Calculated properties

Ti6Sn2C (titanium tin carbide) (Fm-3m) | r²SCAN | Fermi-level density of states 0.34 per eV per atom
Ag7BiSe6 (silver bismuth selenide) (R3) | r²SCAN | Fermi-level density of states 0.65 per eV per atom
Ti2TaPt (P42/mmc) | r²SCAN | Fermi-level density of states 0.67 per eV per atom
anti-ThCr2Si2-type BiEr2O2 | r²SCAN | Fermi-level density of states 0.11 per eV per atom
Sc4HfN5 (Immm) | r²SCAN | Fermi-level density of states 0.13 per eV per atom
NbMo2Si6 (C222) | r²SCAN | Fermi-level density of states 0.25 per eV per atom
CaYNi4In2 (Pmm2) | r²SCAN | Fermi-level density of states 0.70 per eV per atom
Mg-Pd-In compound MgPd2In3 (Cmcm) | r²SCAN | Fermi-level density of states 0.22 per eV per atom